Formula & Symmetry & Method & Remark & Result \\
\hline
NiTi & P21/m & LDA & - & volume of the conventional unit cell 51.32 Å³; number of atoms in the cell 4 \\
ZnCoBa$_2$O$_2$S$_2$ & P3m1, No. 156 & HSE06 & - & cell volume (Z = 1) 171.2 Å³ \\
cubic LiBaIrH6 & No. 216 & r2SCAN & - & conventional cell volume 454.3 Å³; number of formula units Z 4 \\
Ca6Cu2Sn7 & C2/m & r2SCAN & - & unit cell volume (Z = 2) 799.5 Å³ \\
MnIr$_3$Zn$_2$ intermetallic & Cmmm, No. 65 & r2SCAN & - & cell volume V 324.7 Å³; number of formula units Z 4; volume per atom 13.53 Å³ \\
cubic BaSnO3 & Pm-3m & MS2 & - & volume of the conventional unit cell (5 atoms) 70.36 Å³ \\
WMoTe$_4$ (tungsten molybdenum telluride) & P$\bar{3}$m1, No. 164 & rev-vdW-DF2 & - & volume of the conventional unit cell 304.9 Å³; number of formula units Z 2 \\
CsCuS$_4$ (cesium copper sulfide) & P2$_1$2$_1$2$_1$, No. 19 & r2SCAN & - & unit-cell volume (Z = 4) 642.7 Å³ \\
Ru$_3$Co$_4$Sn$_2$ intermetallic & P$\bar{3}$m1, No. 164 & PET-OMat-S (machine-learned potential) & not the ground state & volume of the conventional unit cell 126.5 Å³; number of formula units Z 1; volume per atom 14.06 Å³ \\
Ni$_6$Co$_5$Al intermetallic & Immm, No. 71 & EAM (force field) & - & volume of the conventional unit cell 272.9 Å³; number of formula units Z 2; volume per atom 11.37 Å³ \\
CaCd$_2$P$_2$ (calcium cadmium phosphide) & P$\bar{3}$m1, No. 164 & PBE & - & cell volume V 113.7 Å³; number of atoms in the cell 5; volume per atom 22.73 Å³ \\
ZnRb$_2$AsH & P2$_1$/m, No. 11 & PBEsol & - & unit cell volume 277.1 Å³; number of formula units Z 2 \\
Sc$_3$Rh$_2$Au intermetallic & P4/mmm, No. 123 & r2SCAN & - & volume of the conventional unit cell 105.1 Å³; number of formula units Z 1; volume per atom 17.51 Å³ \\
Cu2Bi2O2SSe & P4mm & rVV10 & - & cell volume V 140.1 Å³; number of formula units Z 1; volume per atom 17.52 Å³ \\
MgZr$_2$O$_5$ (magnesium zirconium oxide) & Cmcm, No. 63 & PBEsol & - & cell volume 432.3 Å³; number of atoms in the cell 32 \\
triclinic NaSc2AuO4 & No. 2 & PBE & - & unit cell volume (8 atoms) 114.8 Å³ \\
Cs$_2$Se$_3$ (cesium selenide) & Cmc2$_1$, No. 36 & r2SCAN & - & volume of the conventional unit cell (Z = 4) 782.4 Å³; volume per atom 39.12 Å³ \\
Ga$_3$Al$_2$P$_5$ (gallium aluminum phosphide) & R3m, No. 160 & PET-OMat-S+D3(BJ) (machine-learned potential) & - & volume of the unit cell (hexagonal axes) 606.2 Å³; number of formula units Z 3 \\
WMo$_4$Al intermetallic & P$\bar{1}$, No. 2 & r2SCAN & - & volume of the unit cell 93.02 Å³; number of atoms in the cell 6 \\
MnFe$_6$Pd intermetallic & Pmm2, No. 25 & r2SCAN & - & unit cell volume 100.9 Å³; number of formula units Z 1 \\
MgZrPdHg intermetallic & F$\bar{4}$3m, No. 216 & PET-OMat-S (machine-learned potential) & - & conventional cell volume 307.9 Å³; number of formula units Z 4 \\
Bi$_2$CaTeO$_8$ & Cmmm, No. 65 & r2SCAN & - & cell volume 341.3 Å³; number of formula units Z 2; volume per atom 14.22 Å³ \\
Ca$_2$K$_2$Si$_2$O$_7$ & P$\bar{3}$1m, No. 162 & r2SCAN & - & volume of the conventional unit cell (Z = 1) 174.7 Å³ \\
Sn$_2$Pb$_3$Ge$_5$ (tin lead germanide) & C2, No. 5 & MACE-MPA-0 (machine-learned potential) & - & cell volume V (20 atoms) 614.3 Å³; volume per atom 30.72 Å³ \\